## Pd8AuSn6 (R-3), neutral vacancy on the Sn sublattice, 30-atom host supercell, chemical potentials taken from the elemental phases
DFT (LDA) results
remark: doubtful: it includes the strain energy of another functional's geometry
defect formation enthalpy ΔH_f: 3.0 eV

## Y2MnNiO6 (C2/m), neutral H interstitial, 40-atom cell, from the pure elements
DFT-HSE06 results
remark: doubtful: it includes the strain energy of another functional's geometry
defect formation enthalpy ΔH_f: 3.4 eV

## W2Ir5Pt (Amm2), neutral vacancy on the W sublattice (site 1 of 2), 32-atom host supercell, chemical potentials taken from the elemental phases
DFT-r2SCAN results
defect formation enthalpy ΔH_f: 1.7 eV

## InAl2N3 (Cmc21), neutral vacancy on the In sublattice, μ_In at the In-rich limit
DFT-r2SCAN results
defect formation enthalpy ΔH_f: 6.1 eV

## Ca2PdNi3As4 (P-4m2), neutral Pd on the Ca site, 30-atom host supercell, chemical potentials taken from the elemental phases
DFT-r2SCAN results
defect formation enthalpy ΔH_f: 3.6 eV

## LiBa5Nb4O15 (R-3m), neutral vacancy on the Nb sublattice (6-fold site), 25-atom host supercell, chemical potentials taken from the elemental phases
DFT-HSE06 results
remark: doubtful: it includes the strain energy of another functional's geometry
defect formation enthalpy ΔH_f: 17.4 eV

## SnPt3Se8 (C2/m), neutral interstitial Pt, 24-atom host supercell, chemical potentials taken from the elemental phases
r²SCAN+rVV10 results
defect formation enthalpy ΔH_f: 1.2 eV

## La6P2Se3S (C2/m), neutral vacancy on the La sublattice, 4i site at (0.5, 0, 0.26), La-rich conditions
r²SCAN+rVV10 results
defect formation enthalpy ΔH_f: 3.1 eV

## Ag12Zn3Al (P4/mmm), neutral Al on the Ag site (site 5 of 5), 32-atom host supercell, chemical potentials taken from the elemental phases
PET-OMAD-S (machine-learned potential) results
defect formation enthalpy ΔH_f: -0.1 eV

## Cu2UO2(PO4)2 (C2/m), neutral vacancy on the U sublattice, μ_U at the U-rich limit
DFT-r2SCAN results
defect formation enthalpy ΔH_f: 18.2 eV

## In3Ga3AlSb7 (P1), neutral interstitial Al, 28-atom host supercell, chemical potentials taken from the elemental phases
DFT-r2SCAN results
remark: doubtful
defect formation enthalpy ΔH_f: 2.3 eV

## Ba3NiO4 (R-3), neutral vacancy on the O sublattice, 18f position, fractional coordinates 0.0, 0.77, 0.25, oxygen-rich environment
r²SCAN+U results
defect formation enthalpy ΔH_f: 4.0 eV

## YPdAl5 (P4/mmm), neutral vacancy on the Pd sublattice, 28-atom host supercell, chemical potentials taken from the elemental phases
MACE-MPA-0 (machine-learned potential) results
defect formation enthalpy ΔH_f: 3.0 eV

## MgScPt4Si2 (Amm2), neutral Mg on the Si site (9-fold site), 24-atom host supercell, chemical potentials taken from the elemental phases
DFT-HSE06 results
remark: doubtful: it includes the strain energy of another functional's geometry
defect formation enthalpy ΔH_f: 0.9 eV

## Sc2W3O12 (Pbcn), neutral vacancy on the O sublattice, Wyckoff 8d, x = 0.03, y = 0.32, z = 0.42, oxygen-rich growth
DFT-r2SCAN results
defect formation enthalpy ΔH_f: 5.5 eV

## Ir2PdSi2 (P4/mbm), neutral vacancy on the Si sublattice, 40-atom host supercell, chemical potentials taken from the elemental phases
DFT-HSE06 results
remark: doubtful: it includes the strain energy of another functional's geometry
defect formation enthalpy ΔH_f: 2.8 eV